Computed values

## CuGa$_2$Sc$_4$Zn (P4/mmm)
PBEsol results
ΔH$_f$: -0.5 eV atom⁻¹

## InLa$_3$O$_6$ (Cmc2$_1$)
an optimally tuned hybrid (PBE-based) results
tuned short-range Hartree–Fock exchange fraction: 23.5 %
spread of the Wannier function used for tuning: 1.69 Å²

## Bi$_2$Cl$_3$FeO$_7$Se$_2$ (P2$_1$/m)
r2SCAN+U+rVV10 results
rms atomic displacement of bismuth per Cartesian direction at 298 K: 0.108 Å
rms atomic displacement of iron per Cartesian direction at 298 K: 0.087 Å
rms atomic displacement of selenium per Cartesian direction at 298 K: 0.089 Å
rms atomic displacement of chlorine per Cartesian direction at 298 K: 0.129 Å
rms atomic displacement of oxygen per Cartesian direction at 298 K: 0.106 Å

## InSe (0001) (P6$_3$/mmc) deposited on SrAl$_4$O$_7$ (110), fit 2
r2SCAN+rVV10 with HSE06 band edges results
valence-band offset (InSe minus SrAl$_4$O$_7$): 0.876 eV
conduction-band offset (InSe minus SrAl$_4$O$_7$): -3.59 eV

## CLiNS (Pnma)
r2SCAN+rVV10 results
remark: without LO-TO splitting
highest optical phonon frequency at Γ: 2102 1/cm

## Cu$_3$NbS$_2$Se$_2$ (Cmm2), temp. 600 K
r2SCAN results
grain-interior phonon thermal conductivity parallel to a at 100 nm grain size: 1.7 W/(m·K)
intragranular κ$_{lat}$ along the b axis (grain size 100 nm): 1.6 W/(m·K)
lattice contribution to the thermal conductivity along c within one grain of size 100 nm: 1.6 W/(m·K)

## Gd$_2$I$_2$Sn (P$\bar{3}$m1)
r2SCAN+rVV10 results
u$_{rms}$ of Gd along c at 298 K: 0.104 Å
rms displacement of Gd perpendicular to c at 298 K: 0.095 Å
u$_{rms}$ of Sn along c at 298 K: 0.096 Å
rms displacement of Sn perpendicular to c at 298 K: 0.091 Å
u$_{rms}$ of I along c at 298 K: 0.111 Å
rms displacement of I perpendicular to c at 298 K: 0.121 Å

## Bi2OSe2 (P4/nmm), at 300 K
r2SCAN+rVV10 results
100 × F$_{cubic}$/F$_{harmonic}$ at classical thermal displacements: 19
four-phonon percentage of the total scattering rate of heat-carrying phonons: 15
Wigner coherence term as a percentage of total κ$_L$: 10

## LaWON2 (P21/c)
r2SCAN results
plasma frequency: 3.87 eV
root-mean-square Fermi velocity: 7.56 ×10⁵ m/s
ρ·λ: 25.0 ×10⁻¹⁶ Ω m²
ħω_p,min: 3.04 eV
maximum plasma energy ħω_p: 5.07 eV
ρλ along the most favorable axis: 14.7 ×10⁻¹⁶ Ω m²

## Ba2ScNpSe6 (P21/c)
r2SCAN+rVV10 results
volume per atom: 29 A^3/atom

## BaMgAl3 (I-4m2)
r2SCAN results
second-order elastic constant C$_{11}$: 85.1 GPa
second-order elastic constant C$_{12}$: 26.4 GPa
second-order elastic constant C$_{13}$: 29.7 GPa
second-order elastic constant C$_{33}$: 88.4 GPa
second-order elastic constant C$_{44}$: 47.7 GPa
second-order elastic constant C$_{66}$: 36.6 GPa

## (110)-oriented NV surface (I4$_1$md), 7.5-Å-thick slab
PBEsol results
specific surface energy: 3.5 J m⁻²

## Cu$_2$O$_6$PbSr$_3$ (P$\bar{1}$), P$\bar{1}$ atomic arrangement with 39% mixed pairs
r2SCAN results
ΔE vs. C2 order: 10.68 meV/atom

## Al3PAs2 (Imm2), (010) surface, 17.9 Å film
WC results
surface ionization potential: 5.3 eV

## AgCl$_2$Li (R$\bar{3}$m)
r2SCAN+rVV10 results
bulk elastic modulus: 43 GPa

## NZn$_2$Zr$_4$ (Fd$\bar{3}$m)
r2SCAN results
interband imaginary permittivity ε″ at 0.5 eV: 60
interband imaginary permittivity ε″ at 0.75 eV: 36
interband imaginary permittivity ε″ at 1 eV: 36
interband imaginary permittivity ε″ at 1.25 eV: 29
interband imaginary permittivity ε″ at 1.5 eV: 23
interband imaginary permittivity ε″ at 2 eV: 20